DFT results

crystal & space group & theory & remark & total spin moment per formula unit [μB] \\
\hline
KCr$_2$O$_4$ & P2$_1$/m & DFT-r2SCAN & - & 5.00 \\
MnNbPt$_2$ & P4/mmm & DFT-r2SCAN & - & 1.96 \\
CoTiVO$_4$ & Cm & DFT-r2SCAN & - & 0.00 \\
Li$_{10}$Pd$_2$Au$_3$ & P6/mmm & DFT-r2SCAN & - & 0.00 \\
NiIn$_4$C$_2$ & C2/m & r²SCAN+rVV10 & - & 0.00 \\
schafarzikite-type ZnSb$_2$O$_4$ & - & r²SCAN+rVV10 & - & 0.00 \\
Sc$_2$Se$_3$ & Fddd & DFT-HSE06 & - & 0.00 \\
LaHf2NbN4 & R-3m & DFT-PBEsol & - & 0.00 \\
RhSCl & P$\bar{3}$m1 & vdW-DF-cx & - & 0.00 \\
K2AuTl & Cmcm & DFT-r2SCAN & - & 0.00 \\
V$_{11}$Mo & Immm & DFT-r2SCAN & - & 1.03 \\
ErAgTe$_2$ & P$\bar{4}$2$_1$m & DFT-PBEsol & doubtful: the run may have ended in a false, metastable or unconverged electronic or spin state; other calculations of this phase find no net moment & 2.78 \\
Ag$_3$Sn$_6$As & Pmc2$_1$ & DFT-r2SCAN & - & 0.00 \\
SrCa$_4$Fe$_2$O$_8$ & I4/mmm & DFT-r2SCAN & - & 0.00 \\
Sr7CuTi6Ir2O24 & Cm & DFT-r2SCAN & the magnetic order is undecided & 3.00 \\
NaICl$_4$ & I4/mcm & r²SCAN+rVV10 & - & 0.00 \\
Ti$_5$Sn & Cmmm & DFT-r2SCAN & - & 4.27 \\
Rh$_4$NiCu & P3m1 & TM & another spin order may be lower & 1.69 \\
Cr$_3$N$_2$ & R$\bar{3}$m & r²SCAN+rVV10 & another spin order may be lower & 6.49 \\
Ca(BF$_4$)$_2$ & I$\bar{4}$m2 & PBE0 & - & 0.00 \\
Y$_2$WO$_6$ & P2$_1$2$_1$2$_1$ & r²SCAN+rVV10 & - & 0.00 \\
VSnS$_2$Se$_2$ & P$\bar{3}$m1 & rVV10 & another spin order may be lower & 1.03 \\
TiMnRu2 & P4/mmm & DFT-r2SCAN & - & 0.00 \\
Tm2Te2Se & R-3m & DFT-r2SCAN & 4f moments left out & 0.00 \\
Hf$_3$Se$_2$S$_4$ & C2/m & r²SCAN+rVV10 & - & 0.00 \\
cubic Laves phase ZrFe$_2$ & - & DFT-r2SCAN & - & 3.54 \\
Cs2LiNbO4 & Cmc21 & DFT-r2SCAN & - & 0.00 \\
CeVO4 & I41/amd & r²SCANh & in its own antiferromagnetic order & 0.00 \\
NaBi(BO$_3$)$_2$ & R$\bar{3}$c & DFT-r2SCAN & - & 0.00 \\
B$_2$O$_3$ & P2$_1$2$_1$2$_1$ & DFT-r2SCAN & - & 0.00 \\
Zn$_{10}$GeSi$_8$As$_{16}$Te$_4$ & I$\bar{4}$ & r²SCANh & - & 0.00 \\
GdNbO$_4$ & P2/c & optB86b-vdW+U & other calculations of this phase find no net moment & 7.00 \\